* Au7Ge (space group Fm-3m): sX-LDA computed band gap 0.00 eV
* Rb2Sn2SbAs (space group P3m1): r2SCAN+rVV10 electron occupation of the 4p subshell per rubidium atom 6.0, band center ε_4p − E_VBM of occupied Rb states -12.33 eV, electron occupation of the 5s subshell per tin atom 1.6, band center ε_5s − E_VBM of occupied Sn states -6.74 eV, electron occupation of the 5p subshell per tin atom 2.5, band center ε_5p − E_VBM of occupied Sn states -2.55 eV
* Sn2ZnY (space group P4/nmm), dilute Ru impurity: r2SCAN meta-GGA (remark: it replaces Zn) dissolution enthalpy under solute-saturated conditions 0.68 eV, solute relaxation volume -1.7 Å³ per solute atom
* NbSc6Te2 (space group P-62m): r2SCAN meta-GGA colour parameter L* 78, colour parameter a* -1, CIE b* 10, chroma C* 10
* PbP6N12H4 (space group Fmm2): r2SCAN meta-GGA volume per atom 10.8 Å^3/atom
* orthopyroxene magnesium metagermanate, Mg on the Ge site (Mg_Ge), direct coordinates 0.19 0.03 0.84, Wyckoff symbol 8c: r2SCAN with HSE06 band edges (2+/+) double donor level above the valence band 0.55 eV, (2+/+) double donor level below the conduction band 4.45 eV, (−/2−) double acceptor level above the valence band 2.84 eV, (−/2−) double acceptor level below the conduction band 2.15 eV
* ScHBrCl (space group P63mc): r2SCAN+rVV10 Vzz at the Sc nucleus 1.94 ×10²¹ V/m², electric field gradient asymmetry η at the scandium nucleus 0.00, size of the Sc NMR quadrupolar coupling CQ 10.3 MHz, highest Sc NQR frequency 2.21 MHz, Vzz at the H nucleus -0.56 ×10²¹ V/m², electric field gradient asymmetry η at the hydrogen nucleus 0.00
* IrZrSr2O6 (space group I4/m): r2SCAN meta-GGA mass density 7.06 g/cc
* crystalline Mo3TaC4 gate electrode on a-HfO2, interfacial oxygen 2 nm⁻²: r2SCAN with HSE06 band edges (remark: a learned potential made the glass; doubtful) hole Schottky barrier 3.765 eV
* C4HN5 (space group P21/c): AK13 computed minimum direct band gap 4.317 eV
* Y3MgRhIr2Sn2 (space group Amm2): r2SCAN meta-GGA elastic tensor component C11 131 GPa, elastic tensor component C12 109 GPa, elastic tensor component C13 93.9 GPa, elastic tensor component C22 144 GPa, elastic tensor component C23 83.6 GPa, elastic tensor component C33 157 GPa
* CuNa2SbS4 (space group Amm2), biaxial ε∥ = +3%, (001) plane: vdW-DF2 (remark: doubtful) electronic DOS in a window of about ±0.2 eV centered on the Fermi energy 0.741 states/eV per atom
* YInO3/KTaO3 on KTaO3(001): a dielectric-dependent hybrid with spin–orbit coupling valence band offset Ev(first layer) − Ev(second layer) 0.185 eV, computed band gap of the first layer 4.828 eV, computed band gap of the second layer 3.775 eV
* FeCoMg14O16 (space group P4/mmm): r2SCAN+U highest phonon frequency ω_max 689 cm^-1, highest zone-center longitudinal optical phonon frequency 682 cm^-1, average phonon frequency ⟨ω⟩ 385 cm^-1, Debye temperature ΘD based on the mean phonon frequency ⟨ω⟩ 739 K, widest phononic band gap 0 cm^-1, ZPVE 71.6 meV atom⁻¹
* CoMg4(001) surface (space group C2/c), 3.9 Å slab: DFT-LDA electronic DOS in a window of about ±0.2 eV centered on the Fermi energy 0.801 states/eV per atom, degree of spin polarisation around EF -27.83 %, highest spin magnetic moment among all atomic sites 0.894 Bohr magnetons
* Cs3P7 (space group P41): r2SCAN+rVV10 electron occupation of the 5p subshell per cesium atom 6.0, band center ε_5p − E_VBM of occupied Cs states -8.45 eV, electron occupation of the 3p subshell per phosphorus atom 3.6, band center ε_3p − E_VBM of occupied P states -2.66 eV
* PbCdNiO4 (space group Imma): r2SCAN+U electron effective mass 0.25 m0
* YInSe3 (space group P3m1), at 600 K: r2SCAN+rVV10 cubic anharmonic force as a percentage of the harmonic force at classical thermal displacements 28, % of heat-carrying phonon scattering from 4ph processes 18, tunnelling contribution as a percentage of thermal conductivity 3
* Ti2CoIr2PdAl2 (space group P-4m2): r2SCAN meta-GGA elastic tensor component C11 336 GPa, elastic tensor component C12 101 GPa, elastic tensor component C13 189 GPa, elastic tensor component C33 251 GPa, elastic tensor component C44 121 GPa, elastic tensor component C66 41.1 GPa
* tetragonal BaMoO4(001) on cubic CsPbCl3(100): r2SCAN+rVV10 with HSE06 band edges valence band offset Ev(film) − Ev(substrate) -2.70 eV, conduction band offset Ec(film) − Ec(substrate) 1.27 eV
* double perovskite Sc2MnNiO6, T/K = 300: r2SCAN+U cubic anharmonic force as a percentage of the harmonic force at classical thermal displacements 14, % of heat-carrying phonon scattering from 4ph processes 14, tunnelling contribution as a percentage of thermal conductivity 15
* Ga2MgGeN4 (space group I-42m), T/K = 300: r2SCAN meta-GGA heat-carrier mean free path (median) 320 nm, thermal-conductivity-weighted median phonon group velocity 4.5 km/s, thermal-conductivity-weighted median phonon lifetime 67 ps
* Mg2Zn3S4Te (space group R3m): GGA-PBEsol (remark: without LO-TO splitting) highest phonon wavenumber at q = 0 (without LO–TO splitting) 386 cm^-1
* Tl2TeS3 (space group Pnma), T/K = 300: r2SCAN+rVV10 lattice thermal conductivity 0.61 W m⁻¹ K⁻¹, κL (isotopically pure) 0.61 W m⁻¹ K⁻¹, lattice thermal conductivity at a grain size of 100 nm 0.52 W m⁻¹ K⁻¹, lattice thermal diffusivity αL 0.42 mm²/s, heat capacity at constant volume (Cv) 1.45 MJ/(m³ K), heat-capacity-weighted anharmonic phonon linewidth as a percentage of frequency 5.7